| Crystal | Space group | Case | Theory | Remark | Result |
|---|---|---|---|---|---|
| amorphous Si74B15La11 oxynitride with 60% N | - | - | r2SCAN+rVV10 | a learned potential made the glass | mass density 3.229 g/cc; Young's modulus E 143 GPa; average coordination number of the cations 4.17; average distance between bonded atoms 1.834 Å; formation energy relative to the pure elements -1.81 eV/atom |
| Na2CrMoO4 | P2/m | - | r2SCAN+U | - | ρ 4.89 g/cc; energy above the convex hull of competing phases 13 meV/atom |
| Bi2NiHfO6 | Pc | - | r2SCAN+U+rVV10 | - | ρ 9.53 g/cc; energy above the convex hull of competing phases 43 meV/atom |
| RbTlBiF6 | P21/c | - | r2SCAN | - | ρ 6.37 g/cc; energy above the convex hull of competing phases 26 meV/atom; E_coh 3.66 eV/atom |
| CoPt2IrTe6 | P-3m1 | - | r2SCAN+rVV10 | - | ρ 9.98 g/cc; energy above the convex hull of competing phases 41 meV/atom; E_coh 4.32 eV/atom |
| ZnAl4As4Se | R3m | - | r2SCAN | - | ρ 4.01 g/cc; energy above the convex hull of competing phases 4 meV/atom; E_coh 3.65 eV/atom |
| La2Ni2S | R-3m | - | PBEsol | - | ρ 6.68 g/cc; energy above the convex hull of competing phases 69 meV/atom; Fermi-level density of states 0.93 per eV per atom |
| a-Sb0.5Se0.25Te0.25 | - | - | r2SCAN+rVV10 | a learned potential made the glass | mass density 5.69 g/cc |
| amorphous Al48Si40Sc6Ti6 oxynitride with 30% N | - | - | a learned potential | - | mass density 2.912 g/cc; atomic number density ρ_0 82.987 atoms/nm³; average coordination number of the cations 4.300 |
| C16H12CdN6O4 | C2/c | - | r2SCAN+rVV10 | - | ρ 2.01 g/cc |
| HfV2TaC4 | Pmm2 | - | r2SCAN | - | ρ 10.16 g/cc; mean NN distance 2.132 Å; cell length a 3.082 Å; length of lattice vector b 4.380 Å; lattice parameter c 6.168 Å; ⟨d_NN⟩ (Hf site, 6-fold coordination) 2.227 Å |
| Zr3BC3 | P4/mmm | - | PBEsol | - | ρ 6.293 g/cc; mean NN distance 1.934 Å; cell length a 3.310 Å; lattice parameter c 7.719 Å; average Zr-site bond length (first coordination sphere) 2.328 Å |
| K4LiInSn3 | Cc | - | r2SCAN | - | ρ 3.17 g/cc; energy above the convex hull of competing phases -18 meV/atom; E_coh 2.25 eV/atom |
| Sr2CaAs2 | I-42d | - | r2SCAN+rVV10 | - | ρ 4.01 g/cc; energy above the convex hull of competing phases 44 meV/atom; E_coh 3.78 eV/atom |
| Rb2VI3F | Immm | - | HSE06 | - | ρ 4.260 g/cc; mean NN distance 2.898 Å; cell length a 4.264 Å; length of lattice vector b 5.942 Å; lattice parameter c 19.13 Å; ⟨d_NN⟩ (Rb site, 7-fold coordination) 3.650 Å |
| Ga3VO6 | Ia-3 | - | r2SCAN+U | - | ρ 5.86 g/cc; energy above the convex hull of competing phases 49 meV/atom |
| a-Ga17Se55Te28 | - | - | r2SCAN+rVV10 | a learned potential made the glass | mass density 4.94 g/cc |
| half-Heusler ErNiSb | F-43m | - | r2SCAN+rVV10 | - | ρ 9.50 g/cc; energy above the convex hull of competing phases -131 meV/atom |
| a-Si0.84Zr0.16OxNy (N/(N+O) = 0.79) | - | - | r2SCAN+rVV10 | a learned potential made the glass | mass density 3.407 g/cc; Young's modulus E 196.013 GPa; average coordination number of the cations 4.289; average distance between bonded atoms 1.825 Å; formation energy relative to the pure elements -1.516 eV/atom |
| amorphous B13Co44Fe43 alloy | - | - | r2SCAN | a learned potential made the glass | mass density 7.97 g/cc |
| V3Cr | Fm-3m | nonmagnetic calculation | r2SCAN | - | ρ 6.71 g/cc; E_coh 4.34 eV/atom; Fermi-level density of states 1.351 per eV per atom |
| LiAgF4 | I4/mcm | - | r2SCAN+rVV10 | - | ρ 4.62 g/cc; energy above the convex hull of competing phases 28 meV/atom; E_coh 3.26 eV/atom |
| a-Sn0.64Zn0.25Ge0.11O1.75 | - | - | r2SCAN+rVV10 | a learned potential made the glass | mass density 6.230 g/cc; Young's modulus E 117.620 GPa; average coordination number of the cations 5.398; average distance between bonded atoms 2.031 Å; formation energy relative to the pure elements -1.712 eV/atom |
| amorphous Al50Ta33Si10Sr7 oxide | - | - | a learned potential | - | mass density 4.763 g/cc; atomic number density ρ_0 73.094 atoms/nm³; average coordination number of the cations 4.916 |